Computed values

With r²SCAN, we obtain for NbP2O7 (space group P21) a vibrational entropy at 50 K of 12 J/(mol K), a vibrational entropy at 100 K of 41 J/(mol K), a vibrational entropy at 200 K of 103 J/(mol K), a vibrational entropy at 298 K of 159 J/(mol K), a vibrational entropy at 600 K of 289 J/(mol K) and a vibrational entropy at 1000 K of 404 J/(mol K). With r²SCAN, we obtain for L21 AlNi2Sc a vibrational entropy at 50 K of 8.0 J/(mol K), a vibrational entropy at 100 K of 32.4 J/(mol K), a vibrational entropy at 200 K of 80.4 J/(mol K), a vibrational entropy at 298 K of 115.6 J/(mol K), a vibrational entropy at 600 K of 182.0 J/(mol K) and a vibrational entropy at 1000 K of 232.4 J/(mol K). Calculations on GeRuS (space group Pmn21, no. 31) with r²SCAN yield a vibrational entropy at 50 K of 3.3 J/(mol K), a vibrational entropy at 100 K of 17.1 J/(mol K), a vibrational entropy at 200 K of 48.9 J/(mol K), a vibrational entropy at 298 K of 73.5 J/(mol K), a vibrational entropy at 600 K of 122.4 J/(mol K) and a vibrational entropy at 1000 K of 159.9 J/(mol K). Calculations on Cs3Ir2H9 (space group P63/mmc) with r²SCAN yield a vibrational entropy at 50 K of 80 J/(mol K), a vibrational entropy at 100 K of 154 J/(mol K), a vibrational entropy at 200 K of 244 J/(mol K), a vibrational entropy at 298 K of 309 J/(mol K), a vibrational entropy at 600 K of 463 J/(mol K) and a vibrational entropy at 1000 K of 608 J/(mol K). With r²SCAN, we obtain for IrInSe3 (space group C2/m, no. 12) a vibrational entropy at 50 K of 22.0 J/(mol K), a vibrational entropy at 100 K of 64.5 J/(mol K), a vibrational entropy at 200 K of 133.0 J/(mol K), a vibrational entropy at 298 K of 179.0 J/(mol K), a vibrational entropy at 600 K of 263.5 J/(mol K) and a vibrational entropy at 1000 K of 326.5 J/(mol K). Calculations on FeMg4O5 (space group P-1, no. 2) with r2SCAN+U yield a vibrational entropy at 50 K of 2 J/(mol K), a vibrational entropy at 100 K of 19 J/(mol K), a vibrational entropy at 200 K of 84 J/(mol K), a vibrational entropy at 298 K of 150 J/(mol K), a vibrational entropy at 600 K of 300 J/(mol K) and a vibrational entropy at 1000 K of 422 J/(mol K). Calculations on RuMg3O6 (space group R-3, no. 148) with r²SCAN yield a vibrational entropy at 50 K of 6 J/(mol K), a vibrational entropy at 100 K of 31 J/(mol K), a vibrational entropy at 200 K of 103 J/(mol K), a vibrational entropy at 298 K of 171 J/(mol K), a vibrational entropy at 600 K of 320 J/(mol K) and a vibrational entropy at 1000 K of 441 J/(mol K). Experimentally, ZrF4 (β, monoclinic, C2/c) has a standard entropy of 25 cal/(mol K) (single crystal, 298.15 K). Calculations on ZrF4 (space group P-1, no. 2) with r²SCAN yield a vibrational entropy at 50 K of 7.0 J/(mol K), a vibrational entropy at 100 K of 26.5 J/(mol K), a vibrational entropy at 200 K of 71.0 J/(mol K), a vibrational entropy at 298 K of 108.5 J/(mol K), a vibrational entropy at 600 K of 186.5 J/(mol K) and a vibrational entropy at 1000 K of 248.0 J/(mol K). Calculations on Mg7Cu2O9 (space group P-1, no. 2) with r²SCAN yield a vibrational entropy at 50 K of 5 J/(mol K), a vibrational entropy at 100 K of 40 J/(mol K), a vibrational entropy at 200 K of 160 J/(mol K), a vibrational entropy at 298 K of 281 J/(mol K), a vibrational entropy at 600 K of 551 J/(mol K) and a vibrational entropy at 1000 K of 770 J/(mol K). Calculations on Rh2HfMg (space group Fm-3m, no. 225) with r²SCAN yield a vibrational entropy at 50 K of 9.2 J/(mol K), a vibrational entropy at 100 K of 38.0 J/(mol K), a vibrational entropy at 200 K of 89.2 J/(mol K), a vibrational entropy at 298 K of 125.2 J/(mol K), a vibrational entropy at 600 K of 192.0 J/(mol K) and a vibrational entropy at 1000 K of 242.4 J/(mol K). With r²SCAN, we obtain for FeLi3N2 (space group Ibam, no. 72) a vibrational entropy at 50 K of 1.8 J/(mol K), a vibrational entropy at 100 K of 11.4 J/(mol K), a vibrational entropy at 200 K of 46.8 J/(mol K), a vibrational entropy at 298 K of 84.0 J/(mol K), a vibrational entropy at 600 K of 171.0 J/(mol K) and a vibrational entropy at 1000 K of 243.6 J/(mol K). With r²SCAN, we obtain for Ba2Zn2ClF7 (space group P21/m) a vibrational entropy at 50 K of 38 J/(mol K), a vibrational entropy at 100 K of 119 J/(mol K), a vibrational entropy at 200 K of 262 J/(mol K), a vibrational entropy at 298 K of 364 J/(mol K), a vibrational entropy at 600 K of 562 J/(mol K) and a vibrational entropy at 1000 K of 713 J/(mol K).